With r²SCAN+rVV10, we obtain for Ba2LaYS4 [P2/m] a Ba-5d N(EF) per eV per Ba atom of 0.53, a La-5d N(EF) per eV per La atom of 0.76, a La-4f N(EF) per eV per La atom of 0.12, an Y-4d N(EF) per eV per Y atom of 0.67 and a S-3p N(EF) per eV per S atom of 0.049.
Calculations on Cu2GeO3 [Cc] with DFT-r2SCAN yield a B/G of 3.42, a longitudinal wave speed cL of 4.51 km s⁻¹, a transverse wave speed cT of 2.07 km s⁻¹, a Debye sound velocity vD of 2.33 km s⁻¹, a Debye temperature TD of 300 K and a lower limit of lattice thermal conductivity of 0.90 W/(m·K).
With DFT-r2SCAN, we obtain for Fe2AsS3 [Pm] a 46 component of the elastic stiffness tensor in Voigt notation of -5.9 GPa.
Calculations on TbNiAl2 [Cmcm] with DFT-r2SCAN yield a mean Bader basin volume V_Bader of Tb of 17.9 Å3, a mean Bader basin volume V_Bader of Ni of 26.4 Å3 and a mean Bader basin volume V_Bader of Al of 13.4 Å3.
With DFT-r2SCAN, we obtain for MoMn3B4 [Pm] a log-log slope of magnetic moment versus volume of 1.31 and a bulk modulus −V(∂P/∂V) of 239 GPa.
Calculations on AgAlSnSe4 [I-4] (temperature: 600 K) with r²SCAN+rVV10 yield a wavenumber below which modes carry 50% of the heat in a polycrystal with 100 nm grains of 29 1/cm and a wavenumber below which modes carry 90% of the heat in a polycrystal with 100 nm grains of 68 1/cm.
Calculations on Tl2UZrO6 [Fm-3m] with DFT-r2SCAN yield a mean atomic volume of 15.1 Å³ per atom.
Calculations on ordered Hf0.75Ti0.25O2 [P-1] with DFT-r2SCAN yield a K0 of 191 GPa.
Calculations on TlCdSbCl6 [P312] with r²SCAN+rVV10 yield a hole eff. mass (ab plane) of 2.1 m0 and a hole eff. mass (c direction) of 1.8 m0.
With EAM (force field), we obtain for CoCuAl [Imma] (remark: without LO-TO splitting) a top zone-centre optical mode of 371 1/cm.
With r²SCAN with HSE06 band edges, we obtain for O vacancy in Sr2HfO4 [I41/acd] (site 16d at 0 0.25 0.29) (remark: further charges may be stable; The perfect crystal gains by a distortion that a defect or a carrier set off in another calculation, so it is probably unstable at 0 K, and these numbers are for the undistorted form) a ZPL position for hole capture by a center of charge +1 of 3.24 eV, a Franck–Condon shift for hole capture at charge +1 of 0.97 eV, a mean energy of the phonons coupled to hole capture by a centre of charge +1 of 47 meV, a Huang–Rhys factor (lower bound) for hole capture in the +1 charge state of 20.7, a classical barrier height Eb for nonradiative h⁺ capture at q = +1 of 1.33 eV and an emission maximum assuming radiative hole capture by a center of charge +1 of 2.27 eV.
Calculations on La6PtO12 [R-3] with DFT-HSE06 yield a size of the largest magnetic moment inside any platinum atomic sphere of 0.69 μB and a size of the largest magnetic moment inside any oxygen atomic sphere of 0.28 μB.
Calculations on Ca3Ir(CN)3 [P63/m] with r²SCAN+SOC (remark: The undoped crystal's own electrons and holes change the coefficient by 10 μV/K or more up to 10¹⁸ per cm³ at 600 K and up to 10¹⁹ at 900 K, and the second set's often at heavier doping and lower temperature too. Those values, of which some even have their sign reversed, hang on the gap, and on giving electrons and holes the same relaxation time. r2SCAN usually makes a gap too narrow. HSE06 gives these bands a gap of 1.43 eV) yield an intrinsic Seebeck coefficient at 600 K of -558 μV K⁻¹ and an intrinsic Seebeck coefficient at 900 K of -418 μV K⁻¹.
With r²SCAN+D3(BJ)-ATM, we obtain for ordered Sr0.5Ca0.5MoO4 [I-4] an average high-frequency dielectric constant of 3.621, an orientationally averaged refractive index in the long-wavelength limit of 1.903 and an optical birefringence (extraordinary minus ordinary) of 0.003.
Calculations on CuMnBr3 [P21/m] with r²SCAN+U+rVV10 yield a shortest Cu–Br bond length of 2.44 Å and a shortest Mn–Br bond length of 2.65 Å.
With PET-OMat-S (machine-learned potential), we obtain for NiRhPdGa [F-43m] (-2% equibiaxial strain in (001)) a mean atomic volume of 13.6 Å³ per atom.